Computed values

CsMoF4 [P21/c], temperature: 300; r²SCAN (remark: without scattering by spins); lattice thermal conductivity along the most conductive direction at room temperature (BTE, r2SCAN): 0.75 W/mK; direction-averaged phonon thermal conductivity of the isotopically pure crystal at room temperature from the Boltzmann transport equation with r2SCAN: 0.64 W/mK; lattice thermal conductivity along the a axis at room temperature from the Boltzmann transport equation with r2SCAN: 0.49 W/mK; r2SCAN lattice thermal conductivity κ_L in the b direction at room temperature from the phonon Boltzmann equation: 0.75 W/mK; lattice thermal conductivity along [001] at room temperature obtained by solving the BTE with r2SCAN force constants: 0.67 W/mK
Li2BeGeS4 [Pc, No. 7], temperature: 300; r²SCAN; lattice thermal conductivity along the most conductive direction at room temperature (BTE, r2SCAN): 12.49 W/mK; direction-averaged phonon thermal conductivity of the isotopically pure crystal at room temperature from the Boltzmann transport equation with r2SCAN: 12.45 W/mK; four-phonon contribution to the total scattering rate of heat-carrying phonons at room temperature (BTE, r2SCAN): 8.2 %; phonon mean free path at 50% cumulative lattice thermal conductivity at room temperature (BTE, r2SCAN): 127.8 nm; lattice thermal conductivity along the a axis at room temperature from the Boltzmann transport equation with r2SCAN: 12.48 W/mK; r2SCAN lattice thermal conductivity κ_L in the b direction at room temperature from the phonon Boltzmann equation: 11.79 W/mK